| compound | symmetry | functional | remark | ΔE_mix vs. P63/mcm Zr5AlSn3 and P63/mcm Zr5GaSn3 [meV atom⁻¹] |
|---|---|---|---|---|
| ordered Zr5Al0.5Ga0.5Sn3 | P-31m | WC | doubtful: it includes the strain energy of another functional's geometry | 0.639 |